Simulation summary

At the PBEsol+DMFT level, cubic Co₃Ga (Fm3̄m) shows a largest lasting moment of a d shell in the paramagnet of 1.699 μB and a largest instantaneous moment of a d shell of 1.915 μB.

According to DFT (r2SCAN), a (112̄0)-oriented surface of rhombohedral UMg₃Ni₈ (R3m) has a work function of 3.97 eV.

According to r2SCAN+rVV10 with HSE06 band edges, Te vacancy in InTe (R3m) (site 3a at 0 0 0.49) (remark: further charges may be stable) has an emission width at 300 K (hole capture at charge -2) of 0.25 eV.

At the DFT (r2SCAN) level, monoclinic Ta₂Nb₉ (C2/m) (uniaxially strained by +1.5% along [001]) shows a volume of 18.0 Å³ per atom.

At the DFT (r2SCAN) level, Cs2NaScCl6 double perovskite (Fm-3m) (+1% biaxial strain in the (001) plane) shows an energy relative to the unstrained cell of 0.865 meV/atom and a mean in-plane stress, positive in tension of 0.464 GPa.

At the DFT (r2SCAN) level, Zr2VNi4As4 (Pm) shows a log moment slope with log volume of 3.57 and a hydrostatic bulk modulus of 138 GPa.

According to DFT (r2SCAN), Sr2FeRuO6 (P1) has a formation energy of -2.23 eV per atom.

At the r2SCAN+U+rVV10 level, Cs2MgCrBr6 (C2/m) shows a formation energy of -1.66 eV per atom.

At the DFT (PBEsol) level, hexagonal ZrNbN₂ (P6̄) shows a bulk modulus of 261 GPa.

At the r2SCAN+rVV10 level, tetragonal FrAmCl₃ (I4/mcm) shows an energy above hull of 13 meV/atom, a density of 5.48 g/cm³ and a formation energy with spin-orbit coupling of -2.400 eV/atom.

At the DFT (PBE) level, Cs2HgCl4 (Pnma) shows a formation energy of -1.48 eV per atom.

At the r2SCAN+U level, Ca2LaCu2GaO7 (P1) shows a calculated band gap of 0.91 eV.

At the MACE-MPA-0 (machine-learned potential) level, tetragonal LaLuScAg₃ (I4/mmm) shows a formation energy of -0.30 eV per atom.

According to r2SCAN+rVV10, the tetragonal WO₃(001)/tetragonal SrTiN₂(001) interface has a shortest distance across of 2.46 Å.

At the DFT (r2SCAN) level, YScPt4In2 (P-6m2) shows an electrons per atom (filled shells, Y 4d) of 2.0, a band centre from the Fermi level (filled shells, Y 4d) of -2.81 eV, an electrons per atom (filled shells, Sc 3d) of 1.7, a band centre from the Fermi level (filled shells, Sc 3d) of -2.49 eV, an electrons per atom (filled shells, Pt 5d) of 9.0 and a band centre from the Fermi level (filled shells, Pt 5d) of -3.30 eV.

At the DFT (PBEsol) level, orthorhombic Rh₅Al₃ (Cmmm) (remark: without LO-TO splitting) shows a highest zone-center phonon frequency of 378 cm⁻¹.